Q: What does HSE06 give for CaInAlF6 (space group No. 149)?
A: The computed band gap is 5.11 eV.

Task: estimate the HSE06 result for MgGeP2 (space group R3m).
Answer: computed band gap 0.00 eV
Experiment gives MgGeP2 (sphalerite, F-43m) a band gap of 2.0 eV.

Task: estimate the HSE06 result for CsNbB2O6 (space group No. 31).
Answer: computed band gap 5.13 eV

Task: estimate the PBEsol result for TaNb2Mo3 (space group No. 10) (biaxial ε_∥ = -1.5%, (001) plane).
Answer: computed band gap 0.00 eV

Q: What does HSE06 give for NaTiSnCl6 (space group C2/c)?
A: The computed band gap is 2.55 eV.

Task: estimate the LMBJ result for AgIn2BiSe2 (space group No. 119).
Answer: computed band gap 0.00 eV

Q: What does PBEsol give for SrFeRhP2 (space group No. 119)?
A: The computed band gap is 0.00 eV.

Task: estimate the LAK result for WC-type zirconium monotelluride (+1.5% axial strain in the [11-20] direction).
Answer: computed band gap 0.00 eV

Task: estimate the r²SCAN result for La2Rh4CuSn3 (space group No. 115).
Answer: computed band gap 0.00 eV

Q: What does r²SCAN give for NdCoSi3 (space group No. 107) (remark: 4f levels left out)?
A: The computed band gap is 0.00 eV.

Task: estimate the HSE06 result for Rb3Np3TiS8 (space group No. 166).
Answer: computed band gap 0.35 eV

Q: What does HSE06 give for Zr2MoSe3Te3 (space group No. 156)?
A: The computed band gap is 0.00 eV.